PET-OMAD-S (machine-learned potential) gives intermetallic W2MoAl (P42/mmc, no. 131) a lowest zone-center optical phonon frequency (negative if imaginary) of 118.3 cm-1.
r2SCAN meta-GGA predicts that ordered SrPd2Sb1.5As0.5 (P-4m2, no. 115) has a reflectivity (450 nm) of 24 %, a reflectivity (550 nm) of 56 %, a reflectivity (633 nm) of 64 % and a reflectivity (650 nm) of 65 %.
r2SCAN+SOC predicts that holes in beta-gallium(II) telluride (remark: The undoped crystal's own electrons and holes change the coefficient by 10 μV/K or more up to 10¹⁸ per cm³ at 600 K and up to 10¹⁹ at 900 K, and the second set's often at heavier doping and lower temperature too. Those values hang on the gap, and on giving electrons and holes the same relaxation time. r2SCAN usually makes a gap too narrow. HSE06 gives these bands a gap of 0.78 eV) has a maximum PF/τ at 300 K of 3.1 ×10¹⁰ W/(m K² s) and a maximum PF/τ at 600 K of 8.2 ×10¹⁰ W/(m K² s).
r2SCAN meta-GGA gives a nickel-for-iridium substitution (Ni_Ir) (site 4 of 5) in intermetallic MoFe3Ir12 (P4/mmm, no. 123) (8.33% Ni doping) (remark: not the ground state) a near-Fermi-level density of states (DOS, window half-width ≈ 0.4 eV) of 0.778 states/eV per atom, a spin polarisation in the vicinity of the Fermi level of 19.28 %, a total spin moment per cell of 12.05 μB and a maximum site-projected spin moment of 3.252 μB.
r2SCAN meta-GGA predicts that Fe5Co6Al (Immm) has an average volume per atom of 11.4 Å³ per atom.
r2SCAN+rVV10 predicts that La6BiSe3S2 (C2/m) has a g(E_F) of 0.55 per eV per atom.
r2SCAN meta-GGA predicts that the nickel palladium boride NiPd2B (Pmma, no. 51) has a real part ε_1 of the complex permittivity for 633 nm light of -6.8 and an ε_2 at 633 nm of 21.
r2SCAN meta-GGA gives Sc4CuC2S (P-6m2) a formation energy of -0.93 eV atom⁻¹.
r2SCAN meta-GGA gives intermetallic Dy8CoGa3 (P63mc, no. 186) an absolute value of eQV_zz/h at the gallium nucleus of 14.2 MHz and a highest nuclear quadrupole resonance frequency of gallium of 7.66 MHz.
r2SCAN meta-GGA gives the scandium antimonide Sc2Sb (I4/mmm, no. 139) a distance between the nearest scandium and antimony atoms of 2.94 Å and a nearest-neighbour Sc–Sc distance of 2.99 Å.
HSE06 hybrid DFT predicts that Ga2MnS2Se2 (P1, no. 1) has a calculated min. direct gap of 3.01 eV.
HSE06 hybrid DFT gives PrAsTe (Pnma) (remark: 4f levels left out) a calculated band gap E_g of 0.44 eV.